We ran PBEsol+U+V on calcite-type BO3V (element: V) and found that its mean Hubbard parameter U from linear-response calculations is 6.07 eV, its average intersite interaction V with the ligands from linear-response theory is 1.03 eV and its d-projected weight at the valence-band maximum (VBM) within PBEsol+U+V is 28 %.